Computed values

r2SCAN+D3(BJ) predicts that monoclinic Ge7Si (Cm, no. 8) has a unit-cell volume of 356.0 Å³, a number of formula units Z of 2 and a volume per atom of 22.25 Å³.

DFT-PBEsol predicts that monoclinic Mg4TeSSe2 (Pm, no. 6) has a volume of the conventional unit cell of 214.0 Å³ and a number of atoms in the cell of 8.

r2SCAN+rVV10 gives triclinic C12H12Cl2CoN2 (P-1, no. 2) a unit cell volume (Z = 2) of 620.0 Å³.

DFT-r2SCAN predicts that MgMnSe2 (P4/mmm) has a unit cell volume (4 atoms) of 80.84 Å³ and a volume per atom of 20.21 Å³.

DFT-r2SCAN predicts that K2Li2US4 (C2/m) has a cell volume V (Z = 2) of 422.3 Å³ and a volume per atom of 23.46 Å³.

DFT-r2SCAN predicts that NaLi7 (Im-3m) has a unit cell volume of 371.1 Å³ and a number of formula units Z of 2.

revTPSS gives cubic Cr6PdPtN2 (chromium palladium platinum nitride) (Fm-3m, no. 225) a volume of the unit cell of 438.8 Å³, a number of formula units Z of 4 and a volume per atom of 10.97 Å³.

DFT-r2SCAN predicts that rhombohedral Sc3IrO6 (scandium iridium oxide) (R-3, no. 148) has a cell volume V (hexagonal axes, 60 atoms) of 703.2 Å³.